Calculated properties

Within r2SCAN, B2 Mg2 Sc1 Y1 [#115] is found to have a formation energy of -0.12 eV per atom.
Within RPA@r2SCAN, H1 S2 Ta1 [#160] is found to have a formation energy of -1.04 eV per atom.
Within r2SCAN, PbSnTe2 [Pmmm] is found to have a formation energy of -0.38 eV per atom.
Au1 Cu4 Sn1 [#5] was studied in r2SCAN, where its formation energy equals 0.02 eV per atom.
Cd4 Se1 Te4 Zn1 [#8] was studied in PBEsol, where its formation energy equals -0.42 eV per atom.
Na1 Pa1 Rb1 S3 [#11] was studied in r2SCAN+rVV10, where its formation energy equals -1.70 eV per atom.
Within r2SCAN, Ni1 Rh1 Ta1 Zn1 [#216] is found to have a formation energy of -0.38 eV per atom.
Within r2SCAN, In2Ga4O9 [P-3c1] is found to have a formation energy of -1.96 eV per atom.